First-principles data

## CaBi2 (space group Cmcm)
r2SCAN0 results
cell volume V: 370.9 Å³
number of formula units Z: 4
volume per atom: 30.91 Å³

## IrRhAgGa (space group F-43m)
hybrid DFT (HSE06) results
cell volume V: 233.5 Å³
number of formula units Z: 4

## Cr2TeO6 (space group P42/mnm)
DFT-PBE results
remark: not the ground state
cell volume V (18 atoms): 193.3 Å³

## Ag2CdSnSSe3 (space group Cm)
DFT (LDA) results
cell volume V: 409.7 Å³
number of atoms in the cell: 16

## Mg2BiAsO6 (space group Cmcm)
DFT (r2SCAN) results
cell volume V (Z = 4): 523.2 Å³
volume per atom: 13.08 Å³

## ordered In0.25Ga0.75P (space group Pm-3m)
DFT (r2SCAN) results
cell volume V (8 atoms): 143.0 Å³

## VNbCSn (space group P-6m2)
PET-MAD-S 1.6 (machine-learned potential) results
cell volume V: 117.2 Å³
number of formula units Z: 2

## InAsTe3 (space group P2_1/m)
vdW-DF-cx results
cell volume V (10 atoms): 290.9 Å³

## SrSiO3 (space group P6_3/mmc)
DFT (r2SCAN) results
cell volume V (Z = 2): 115.5 Å³

## Ca3Mg7Ga4 (space group C2/m)
DFT (r2SCAN) results
cell volume V (Z = 2): 652.4 Å³

## Cs2TeO4 (space group I-42m)
r2SCAN+D3(BJ)-ATM results
cell volume V: 464.4 Å³
number of atoms in the cell: 14
volume per atom: 33.17 Å³

## cubic perovskite BaMoO3 (space group Pm-3m)
DFT (r2SCAN) results
cell volume V: 66.65 Å³
number of atoms in the cell: 5
volume per atom: 13.33 Å³

## BiRh15(BO3)16 (space group R-3)
B3LYP results
cell volume V (hexagonal axes): 2268 Å³
number of atoms in the cell: 240
volume per atom: 9.450 Å³

## BaSr3Cd4In4 (space group Pm)
PET-OMat-S (machine-learned potential) results
cell volume V: 372.8 Å³
number of formula units Z: 1

## rock-salt SrO (space group Fm-3m)
DFT (r2SCAN) results
cell volume V (8 atoms): 137.4 Å³
volume per atom: 17.17 Å³

## TaWCo6 (space group P-6m2)
PET-OMat-S (machine-learned potential) results
cell volume V (Z = 1): 94.00 Å³
volume per atom: 11.75 Å³

## RuAsO4 (space group I4_1md)
HISS results
cell volume V (Z = 4): 232.7 Å³
volume per atom: 9.694 Å³

## NaLiGeO3 (space group Cc)
DFT (r2SCAN) results
cell volume V (Z = 4): 289.4 Å³

## Co5Be2B (space group I4/mmm)
DFT (r2SCAN) results
cell volume V (16 atoms): 142.6 Å³

## In3Ga2Al2N7 (space group I-4m2)
PET-OMAD-S (machine-learned potential) results
cell volume V: 356.9 Å³
number of formula units Z: 2

## Fe5Ag4Ni (space group Pmmm)
EAM (force field) results
cell volume V: 143.7 Å³
number of formula units Z: 1

## Pb3Cd2Te5 (space group R-3m)
DFT-PBEsol results
cell volume V (hexagonal axes): 918.8 Å³
number of atoms in the cell: 30

## Cd3ZnSeTe3 (space group R3m)
PET-OMAD-S (machine-learned potential) results
cell volume V (hexagonal axes): 745.9 Å³
number of formula units Z: 3

## BAl4PSb4 (space group R3m)
MACE-MPA-0 (machine-learned potential) results
cell volume V (hexagonal axes): 765.4 Å³
number of formula units Z: 3
volume per atom: 25.51 Å³